RuCo₈S₈ (Fm3̄m, no. 225) by r2SCAN meta-GGA => nearest neighbours (Co–S) 2.12 Å, nearest neighbours (Ru–S) 2.36 Å